{"compound": "CoNiSi₄", "space_group": "P4/mmm", "method": "r²SCAN", "volume of the unit cell [Å³]": 75.84, "number of atoms in the cell": 6, "volume per atom [Å³]": 12.64}
{"compound": "VAsO₂Cl", "space_group": "P2₁/m", "method": "r²SCAN+U", "unit cell volume (10 atoms) [Å³]": 153.9}
{"compound": "Cu₃Sn", "space_group": "P6₃/mmc", "method": "PBEsol", "unit-cell volume [Å³]": 110.8, "number of atoms in the cell": 8, "volume per atom [Å³]": 13.85}
{"compound": "SiC₇", "space_group": "Amm2", "method": "GFN1-xTB (tight binding)", "unit cell volume (Z = 2) [Å³]": 111.8}
{"compound": "Na3AuTe2", "space_group": "I4132", "method": "MACE-MPA-0 (machine-learned potential)", "unit-cell volume [Å³]": 1491, "number of formula units Z": 8}
{"compound": "Ti₃Sn", "space_group": "Pm3̄m", "method": "PBE", "volume of the unit cell [Å³]": 72.19, "number of formula units Z": 1, "volume per atom [Å³]": 18.05}
{"compound": "SrBiFeTiO₆", "space_group": "R3", "method": "r²SCAN+U+rVV10", "unit cell volume (hexagonal axes, 30 atoms) [Å³]": 366.9, "volume per atom [Å³]": 12.23}
{"compound": "Mo3Ni20B6", "space_group": "Fm-3m", "method": "PBEsol", "unit cell volume (116 atoms) [Å³]": 1131, "volume per atom [Å³]": 9.750}
{"compound": "Ho₂Ni₂Sn", "space_group": "P4/mbm", "method": "r²SCAN", "cell volume (Z = 2) [Å³]": 192.0}
{"compound": "C₁₅H₆BrNO₃", "space_group": "P1̄", "method": "r²SCAN+rVV10", "volume of the conventional unit cell [Å³]": 582.9, "number of atoms in the cell": 52}
{"compound": "CoPt2Pd2", "space_group": "I4/mmm", "method": "PBEsol", "conventional cell volume [Å³]": 139.8, "number of atoms in the cell": 10}
{"compound": "Sc₁₀RuAg₃", "space_group": "P6₃/mmc", "method": "r²SCAN", "unit cell volume [Å³]": 603.1, "number of atoms in the cell": 28}